tetragonal Al1 Au4 Ge3 Sr2 [P-4m2] | r2SCAN | real part of the relative permittivity at 633 nm -3.5 | ε″(633 nm) 13
rhombohedral Cr8 Ta3 Ti1 [R3m] | r2SCAN | real part of the relative permittivity at 633 nm 7.8 | ε″(633 nm) 52
BaRhSnGe [P4/nmm] | r2SCAN | real part of the relative permittivity at 633 nm -6.8 | ε″(633 nm) 14
tetragonal Al1 Ge1 La1 Zn2 [P4/nmm] | r2SCAN | real part of the relative permittivity at 633 nm 3.2 | ε″(633 nm) 23
monoclinic In1 Mg3 Pd1 [C2/m] | r2SCAN | real part of the relative permittivity at 633 nm -8.0 | ε″(633 nm) 22
monoclinic As1 Pd1 Sn1 [P21/c] | r2SCAN | real part of the relative permittivity at 633 nm 8.6 | ε″(633 nm) 28
tetragonal N1 Rh1 Sr1 [P42/mmc] | r2SCAN | real part of the relative permittivity at 633 nm -1.7 | ε″(633 nm) 3.8
SrIr3Ge7 [R-3c] | r2SCAN | real part of the relative permittivity at 633 nm 15 | ε″(633 nm) 20
AgTe2S [Cm] | r2SCAN+rVV10 | real part of the relative permittivity at 633 nm 1.5 | ε″(633 nm) 21
rhombohedral Al1 Ga6 Zn8 [R-3] | r2SCAN | real part of the relative permittivity at 633 nm -45 | ε″(633 nm) 35
tetragonal Al1 Ni3 Si4 Y2 [P-4m2] | r2SCAN | real part of the relative permittivity at 633 nm 7.5 | ε″(633 nm) 17
rhombohedral Mg1 Nb1 Ni2 Sn2 [R3m] | r2SCAN | real part of the relative permittivity at 633 nm 11 | ε″(633 nm) 18